Calculated properties

tetragonal HfIn2 (I4_1/amd) by r²SCAN -> conventional cell volume 521.5 Å³, number of formula units Z 8
tetragonal Ta2NbSe12I (P-42_1c) by HISS -> unit cell volume 1820 Å³, number of atoms in the cell 64
trigonal Hg2MgTe3 (P3m1) by PBE+D3(BJ) -> unit cell volume 205.7 Å³, number of formula units Z 1
AgCu2Al (P4/mmm) by MS-B86bl -> volume of the conventional unit cell 54.54 Å³, number of formula units Z 1
monoclinic CeHfO4 (C2/c) by r²SCAN -> conventional cell volume 306.7 Å³, number of atoms in the cell 24
Pb3CGe2 (I-4m2) by GGA-PBEsol -> unit cell volume (Z = 2) 322.2 Å³
HfNb2CN2 (P3m1) by r²SCAN -> unit-cell volume (6 atoms) 67.27 Å³
SrO2 (Pnma) by PET-OMat-S (machine-learned potential) -> unit cell volume (Z = 4) 212.8 Å³
monoclinic Ru3Pd4 (C2/m) by HSE -> cell volume V 197.5 Å³, number of atoms in the cell 14
trigonal TiMo3Ga2C2 (P3m1) by r²SCAN -> conventional cell volume 105.8 Å³, number of atoms in the cell 8
rhombohedral MgZn2Be3As3H3 (R3) by r²SCAN -> unit cell volume (hexagonal axes, Z = 3) 477.6 Å³
monoclinic MgSn3O4 (C2/m) by r2SCAN+D3(BJ) -> volume of the conventional unit cell 548.8 Å³, number of atoms in the cell 32, volume per atom 17.15 Å³
Heusler LiAg2In by r²SCAN -> volume of the conventional unit cell (16 atoms) 284.0 Å³, volume per atom 17.75 Å³
Heusler AlTaRu2 by GGA-PBEsol -> unit-cell volume 229.4 Å³, number of formula units Z 4
cubic Ru2FeSi (Fm-3m) by SevenNet-l3i5 (machine-learned potential) -> conventional cell volume 207.0 Å³, number of formula units Z 4
orthorhombic Y6Au5 (Immm) by r²SCAN -> unit-cell volume (22 atoms) 543.6 Å³, volume per atom 24.71 Å³
Nb3W2Mo2 (R-3m) by GGA-PBEsol -> unit cell volume (hexagonal axes) 340.5 Å³, number of atoms in the cell 21, volume per atom 16.22 Å³
monoclinic Ag2SnTe3 (Cc) by r²SCAN -> unit cell volume 805.7 Å³, number of formula units Z 4
rhombohedral TaNb2N3 (R32) by r²SCAN -> conventional cell volume (hexagonal axes, 18 atoms) 195.0 Å³, volume per atom 10.83 Å³
B1 HoTe by r2SCAN+rVV10 -> volume of the conventional unit cell 224.6 Å³, number of formula units Z 4, volume per atom 28.07 Å³
trigonal Lu2O2Se (P-3m1) by r²SCAN -> conventional cell volume (Z = 1) 81.56 Å³, volume per atom 16.31 Å³
orthorhombic ScHf2N2 (Immm) by r²SCAN -> conventional cell volume 140.4 Å³, number of atoms in the cell 10
orthorhombic LaNi2PC (Cmcm) by GGA-PBEsol -> volume of the unit cell (Z = 4) 274.0 Å³
CrSi (P213) by PBE0 -> volume of the unit cell (Z = 4) 100.8 Å³